Simulation summary

Rb (Fddd) by r2SCAN meta-GGA => unscreened Drude plasma energy 3.67 eV, lowest bulk plasmon energy 3.25 eV, width of the transparency window above the plasmon 13.46 eV, −ε<sub>1</sub>/ε<sub>2</sub> at 633 nm 6.0, opaque-surface solar absorptance α<sub>sol</sub> 16 %, luminous transmittance of a 10 nm thick film 95 %; vs experiment: Rb (Im-3m): plasma energy 3.65 eV (from optical plasma edge, core polarisation neglected)
V2GaN (P63/mmc) by r2SCAN meta-GGA => unscreened Drude plasma energy 2.80 eV, lowest bulk plasmon energy 16.51 eV, opaque-surface solar absorptance α<sub>sol</sub> 46 %, luminous transmittance of a 10 nm thick film 22 %, average interband dielectric loss factor ε″ over the 800–2500 nm band 32